Computed values

r2SCAN+rVV10 gives K2CdI2Br2 (Ama2) a computed least direct gap of 3.71 eV and a computed band gap with spin-orbit coupling of 3.45 eV.